Simulation summary

HSE06 predicts that CaB₂N₂H₁₀ (calcium amidoborane) (C2, monoclinic) has an electronic permittivity of 2.74, a refractive index of 1.66, a birefringence of 0.039, a reflectance below the gap of 0.061 and an electronic polarisability of 10.5 Å³ per formula unit.
r²SCAN predicts that CaRh4Ge2 (P42/mnm) has a field gradient Vzz (Ca) of -1.71 ×10²¹ V/m², a field gradient's asymmetry (Ca) of 0.57, a quadrupole coupling size (Ca) of 1.69 MHz, a highest NQR line (Ca) of 0.349 MHz, a field gradient Vzz (Rh) of -5.73 ×10²¹ V/m² and a field gradient's asymmetry (Rh) of 0.11.
r2SCAN+rVV10 predicts that Al₂Se₃ (aluminium selenide) (P3m1, trigonal) (at a temperature of 300 K) has a median free path (heat carriers) of 35 nm, a median speed (heat carriers) of 2.6 km/s and a median lifetime (heat carriers) of 12 ps.
r²SCAN predicts that Ca₂Ru₃O₈ (C2/m, monoclinic) has a mean electron effective mass of 5.30 m_e.